Simulation summary

* amorphous W50B40Si10: DFT-r2SCAN (remark: a learned potential made the glass) Kubo-Greenwood resistivity at 300 K 183 μΩ cm
* amorphous Al75W25: DFT-r2SCAN (remark: a learned potential made the glass; some cells are partly ordered) Kubo-Greenwood resistivity at 300 K 286 μΩ cm